Calculated properties

According to r2SCAN, Th4Si3Te2 in P-3m1 has a cell volume per atom of 27 Å³ per atom.